Computed values

| compound | symmetry | theory | result |
|---|---|---|---|
| LaMn2Al2 | I4/mmm | r2SCAN | conventional cell volume (Z = 2) 211.3 Å³ |
| Mn3Co intermetallic | No. 187 | MACE-MPA-0 (machine-learned potential) | cell volume (Z = 1) 42.98 Å³; volume per atom 10.74 Å³ |
| potassium palladium silver oxide K5PdAgO2 | No. 123 | GAM | unit cell volume (Z = 1) 280.6 Å³ |
| Cs3YBi2 | Ibam | r2SCAN | cell volume 1284 Å³; number of formula units Z 4 |